First-principles data

MACE-MPA-0 (machine-learned potential) run on Ca2TaHfO6 (space group R3) finished: conventional cell volume (hexagonal axes) = 391.4 Å³, number of formula units Z = 3, volume per atom = 13.05 Å³